Computed values

Formula; Symmetry; Functional; Remark; Total magnetic moment per formula unit [μB]
Ta5Se8; Pmma, No. 51; r2SCAN+rVV10; the magnetic order is undecided; 0.00